DFT results

Crystal  Space group  System  Functional  Remark  Result
thallium uranium neptunium oxide Tl2U3NpO12  R-3m  -  r²SCAN+U  -  mean Bader atomic volume of thallium 38.0 Å^3; mean Bader atomic volume of uranium 14.4 Å^3; mean Bader atomic volume of neptunium 16.9 Å^3; mean Bader atomic volume of oxygen 17.1 Å^3
MgCdCo2Ni2In2  P-4m2  1 + 1 superlattice  WC  -  density of states within about 0.4 eV of the Fermi energy 0.720 states/eV per atom; spin polarization P close to the Fermi level -10.72 %; largest local magnetic moment (spin contribution) 0.414 μB
MnNi2P  Pnma  -  r²SCAN  -  Mn 3d PDOS at EF (states/eV/Mn atom) 0.28; Ni 3d PDOS at EF (states/eV/Ni atom) 0.35; P 3p PDOS at EF (states/eV/P atom) 0.22
PrPt intermetallic  Pnma  -  r²SCAN  -  C11 122 GPa; C12 84.0 GPa; C13 70.6 GPa; C22 133 GPa; C23 88.5 GPa; C33 146 GPa
thallium chromium uranium selenide Tl2CrUSe4  P2/m  -  r²SCAN+rVV10  -  magnetization M 0.75 Bohr magnetons per atom
FrCdAuS2  Cmme  -  r²SCAN+rVV10 shifted to the HSE06 gap  -  direct absorption edge (α = 1 μm⁻¹) 3.35 eV; computed blueshift of the absorption onset from the bandgap 0.40 eV; direct absorption edge (α = 10 μm⁻¹) 3.90 eV; absorption coefficient at 589 nm from direct transitions 0.00 per μm; ideal PCE at 0.5 μm absorber thickness (direct transitions only) 1.8 %
ScTaO4  Cmmm  +1% uniaxial strain along [010]  GGA-PBEsol  -  lowest Γ-point phonon frequency excluding acoustic modes (imaginary reported as negative) 31.80 cm^-1; ε∞ (isotropic average) 5.330; direction-averaged n(0) 2.309
CaHfN2  P4/nmm  -  GGA-PBEsol  -  lowest Γ-point phonon frequency excluding acoustic modes (imaginary reported as negative) -43.11 cm^-1; ε∞ (isotropic average) 6.779; direction-averaged n(0) 2.604; Δn (ne − no) -0.002
AgCuBrI  P3m1  -  GGA-PBEsol  -  lowest Γ-point phonon frequency excluding acoustic modes (imaginary reported as negative) 27.20 cm^-1
aluminum chromium fluoride AlCrF6  R-3  (0001) facet, a half-occupied layer of Cr termination above 3 F  r²SCAN+U  -  surface energy per unit area 1.26 J m⁻²
Na2Zr9O6N6  C2/m  -  r²SCAN  -  computed band gap 0.00 eV
lithium magnesium cobalt nitride Li2MgCoN2  R3m  -  PBEsol+SOC  not the ground state  magnetization M 0.34 Bohr magnetons per atom
BaCaMgWN4  P-1  -  r²SCAN  -  average volume per atom 15.4 Å^3/atom
cesium sodium neptunium oxide CsNa2NpO5  Immm  -  r²SCAN  elastically unstable  C44 -12.8 GPa; C55 33.5 GPa; C66 29.0 GPa
gold scandium tin sulfide Au2Sc2SnS4  Cm  -  r²SCAN+rVV10  -  crystallographic density Dx 6.55 g/cm³; energy relative to competing phases 58 meV atom⁻¹; cohesion energy 4.82 eV per atom; DOS at the Fermi level 0.07 per eV per atom
C16H20MnN8O6  P-1  -  r²SCAN+rVV10 shifted to the HSE06 gap  -  computed blueshift of the absorption onset from the bandgap 0.05 eV; absorption coefficient at 589 nm from direct transitions 7.5 per μm; ideal PCE at 0.5 μm absorber thickness (direct transitions only) 19.3 %
calcium manganese oxide Ca4MnO5  C2/m  -  r²SCAN+U  -  average volume per atom 13.2 Å^3/atom
CoNi4Fe3 intermetallic  I4/mmm  on the lattice of CoPt4Fe3  r²SCAN  -  largest local magnetic moment (spin contribution) 3.346 μB
strontium iridium silicide SrIr2Si2  I4/mmm  -  HSE03  without LO-TO splitting  highest Γ-point phonon frequency 403 cm^-1
barium cobalt chloride BaCoCl4  I4_1/amd  -  r²SCAN+U+rVV10 shifted to the HSE06 gap  -  ordinary index no at 589 nm (E ⊥ c) 1.67; refractive index for 589 nm light polarised parallel to the c-axis 1.71
NiAl (110)/corundum-structured Al2O3 (0001) stack  -  -  r²SCAN+rVV10 with HSE06 band edges  -  electron Schottky barrier 4.59 eV
potassium silver yttrium iodide K2AgYI6  R3  -  HSE  -  computed minimum direct band gap 3.890 eV
MgAg4Au5 intermetallic  P4/mmm  -  r²SCAN  -  DOS(EF) 0.26 per eV per atom
Cr2MoSe4Te2  P3m1  -  PBEsol+DMFT  not the ground state  largest screened d-shell local moment in the paramagnetic phase 0.532 μB; largest instantaneous d-shell magnetic moment 2.162 μB; quasiparticle mass enhancement 1.563